| compound | space group | functional | result |
|---|---|---|---|
| MnFeIrNi5 | Pmm2 | PET-OMat-S (machine-learned potential) | cell volume 93.34 Å³; number of formula units Z 1 |
| Na3LuTiO5 | P1 | HSE06 hybrid DFT | cell volume (Z = 2) 238.8 Å³ |
| Rb₅Sb₄ | C2/m | r²SCAN+rVV10 | cell volume 775.8 Å³; number of formula units Z 2 |
| BaSiF6 | Fm-3m | r2SCAN meta-GGA | cell volume (Z = 4) 628.6 Å³ |
| Sn₃SeS₅ | R3 | r²SCAN+D3(BJ) | cell volume (hexagonal axes) 637.0 Å³; number of formula units Z 3; volume per atom 23.59 Å³ |
| MgVO₄H₂ | P2/c | r²SCAN+D3 | cell volume 125.3 Å³; number of formula units Z 2 |
| Ba₄MgCd | P4/mmm | SCAN+rVV10 | cell volume 284.2 Å³; number of formula units Z 1 |
| AgCuF₄ | P2₁/c | PET-MAD-S 1.6 (machine-learned potential) | cell volume (12 atoms) 155.4 Å³ |
| Rb₂Au₃ | Immm | DFT (PBE) | cell volume 305.0 Å³; number of formula units Z 2 |
| C14 Laves phase TiFe₂ | P6₃/mmc | r2SCAN meta-GGA | cell volume 159.6 Å³; number of atoms in the cell 12 |
| tetragonal barium titanate | - | r²SCAN+D3 | cell volume (5 atoms) 64.00 Å³ |
| NaLaZr₂O₆ | I4̄2m | DFT (PBE) | cell volume 275.9 Å³; number of formula units Z 2 |